Ta2VNbC2 (P3m1, No. 156) by MACE-MPA-0 (machine-learned potential) → volume of the conventional unit cell 79.62 Å³, number of atoms in the cell 6